DFT results

1. Li2Nb2Se3S (P3m1), +3% uniaxial strain along [11-20], other dimensions held: DFT-PBEsol computed direct gap E_g,dir 1.075 eV
2. Rb₂AsF₅ (I4mm, No. 107), fixed Cs₂AsF₅ cell: DFT-HSE06 computed direct gap E_g,dir 6.200 eV